Computed values

crystal & symmetry & theory & result \\
\hline
rhombohedral ordered Bi$_{2}$Te$_{1.5}$Se$_{1.5}$ & No. 160 & r²SCAN+rVV10 & elastic modulus c$_{11}$ 78.3 GPa; elastic modulus c$_{12}$ 20.9 GPa; elastic modulus c$_{13}$ 18.6 GPa; elastic modulus c$_{33}$ 33.7 GPa; elastic modulus c$_{44}$ 17.6 GPa; elastic modulus c$_{14}$ 9.1 GPa \\
LaYIr2Ga2 & P-3m1 & r2SCAN & elastic modulus c$_{11}$ 186 GPa; elastic modulus c$_{12}$ 135 GPa; elastic modulus c$_{13}$ 80.8 GPa; elastic modulus c$_{33}$ 107 GPa; elastic modulus c$_{44}$ 22.9 GPa; elastic modulus c$_{14}$ 8.6 GPa \\
AgW(PO4)2 & C2/m & r²SCAN+U & elastic modulus c$_{11}$ 103 GPa; elastic modulus c$_{12}$ 53.2 GPa; elastic modulus c$_{13}$ 28.1 GPa; elastic modulus c$_{22}$ 196 GPa; elastic modulus c$_{23}$ 29.3 GPa; elastic modulus c$_{33}$ 46.5 GPa \\
Y6SiAs2Se3 & C2/m & r2SCAN & elastic modulus c$_{46}$ -8.2 GPa \\
monoclinic BaBiAs & No. 11 & r²SCAN+rVV10 & elastic modulus c$_{46}$ 3.4 GPa \\
monoclinic Pd$_{3}$Au$_{2}$Al$_{2}$ & No. 12 & r2SCAN & elastic modulus c$_{46}$ -5.2 GPa \\
AlCu2Te4Zn & I-42m & r²SCAN+rVV10 & elastic modulus c$_{11}$ 72.9 GPa; elastic modulus c$_{12}$ 49.6 GPa; elastic modulus c$_{13}$ 50.1 GPa; elastic modulus c$_{33}$ 75.7 GPa; elastic modulus c$_{44}$ 27.8 GPa; elastic modulus c$_{66}$ 20.2 GPa \\
tetragonal La$_{2}$InBi$_{4}$ & No. 115 & r²SCAN+rVV10 & elastic modulus c$_{11}$ 87.6 GPa; elastic modulus c$_{12}$ 43.5 GPa; elastic modulus c$_{13}$ 37.7 GPa; elastic modulus c$_{33}$ 55.2 GPa; elastic modulus c$_{44}$ 30.6 GPa; elastic modulus c$_{66}$ 39.8 GPa \\
orthorhombic CaCuP$_{2}$ & No. 63 & r2SCAN & elastic modulus c$_{11}$ 120 GPa; elastic modulus c$_{12}$ 57.0 GPa; elastic modulus c$_{13}$ 66.9 GPa; elastic modulus c$_{22}$ 184 GPa; elastic modulus c$_{23}$ 46.7 GPa; elastic modulus c$_{33}$ 133 GPa \\
Sr3Al3TaSi2O14 & P321 & r2SCAN & elastic modulus c$_{11}$ 167 GPa; elastic modulus c$_{12}$ 66.2 GPa; elastic modulus c$_{13}$ 77.0 GPa; elastic modulus c$_{33}$ 210 GPa; elastic modulus c$_{44}$ 64.9 GPa; elastic modulus c$_{14}$ -4.2 GPa \\
tetragonal YAg$_{4}$ & No. 87 & r2SCAN & elastic modulus c$_{16}$ -13.0 GPa \\
monoclinic V$_{3}$W$_{2}$ & No. 12 & r2SCAN & elastic modulus c$_{46}$ -19.1 GPa \\